DFT results

At the r²SCAN+U level, LiMnFeO4 (space group Imma) shows a √⟨u_a²⟩ of Li at 298 K of 0.093 Å, an rms vibrational amplitude of Li in the b direction at 298 K of 0.116 Å, a r.m.s. amplitude of thermal vibration of Li along the c-axis at T = 298 K of 0.100 Å, a √⟨u_a²⟩ of Mn at 298 K of 0.054 Å, an rms vibrational amplitude of Mn in the b direction at 298 K of 0.063 Å and a r.m.s. amplitude of thermal vibration of Mn along the c-axis at T = 298 K of 0.057 Å.
According to r2SCAN meta-GGA, RbTlMgF4 (space group I4mm) has a r.m.s. amplitude of thermal vibration of F along the c-axis at T = 298 K of 0.126 Å and an rms vibrational amplitude of fluorine in a direction perpendicular to c at 298 K of 0.127 Å.